SmZnPO in R-3m
functional: r2SCAN
unit cell volume (hexagonal axes, 24 atoms): 413.0 Å³
volume per atom: 17.21 Å³

FeNi2RhN in P4/mmm
functional: r2SCAN
unit cell volume (Z = 1): 54.25 Å³